crystal & symmetry & system & method & remark & result \\
\hline
Mg2CdZn2Te5 & I-4m2 & - & AMSET without the carriers' screening of phonons (r²SCAN's bands fitted to HSE06's, with spin-orbit coupling) & - & fraction of electron scattering due to polar phonons in the pure crystal at 900 K 95 %; AMSET n-type PF_best/PF_worst at 900 K and the optimal doping for the best axis 1.5; maximum n-type power factor along the best axis at 900 K (AMSET) 4.9 μW/(cm K²); n-type electrical conductivity from AMSET at a carrier density of 10¹⁹ cm⁻³ and T = 900 K 97 S/cm; electron drift mobility μ computed using AMSET at a carrier density of 10¹⁹ cm⁻³ and 900 K 60 cm²/Vs \\
Ra2PuO2(PO4)2 & C2/m & - & r²SCAN & - & magnetization M 0.13 μB/atom \\
Ni$_3$Rh$_2$ & R$\bar{3}$m, no. 166 & - & r²SCAN & - & plasma energy ħω_p 6.73 eV; rms electron group velocity at E$_F$ 4.70 ×10⁵ m/s; product of resistivity and mean free path 5.94 ×10⁻¹⁶ Ω m²; lowest plasma frequency ω$_p$ 5.50 eV; ħω_p (max) 7.26 eV; ρλ along the most favorable axis 5.10 ×10⁻¹⁶ Ω m² \\
RuAlSi & P-1 & - & r²SCAN & - & Ru 4d contribution to N(E$_F$) in states per eV per Ru atom 0.18; Al 3p contribution to N(E$_F$) in states per eV per Al atom 0.036; Si 3p contribution to N(E$_F$) in states per eV per Si atom 0.050 \\
beryllium telluride (001)–YGa$_2$ interface & - & - & r²SCAN with HSE06 band edges & this method failed its lab check & n-SBH 1.74 eV; p-SBH 0.67 eV \\
Ba$_5$LaIn$_6$ & Immm, no. 71 & - & r²SCAN & - & L* 81; colour parameter a* -2; color parameter b* 3; C* value in CIELAB color space 3 \\
chalcopyrite lithium gallium ditelluride & I$\bar{4}$2d, no. 122 & H$_{\mathrm{i}}$ & r²SCAN, against HSE06's band edges & - & donor ionisation energy (E$_C$ − E$_D$) 1.36 eV; energy of the defect's acceptor level (E$_{VBM}$ = 0) 1.16 eV; depth ΔE of the deepest defect level from the closer of E$_c$ and E$_v$ 1.16 eV; ΔE$_{form}$(H_i, q = +1) at the VBM 0.84 eV \\
GaAl$_2$NP$_2$ & Imm2, no. 44 & at a pressure of 1.5 GPa & HSE06 & - & calculated band gap E$_g$ 1.39 eV \\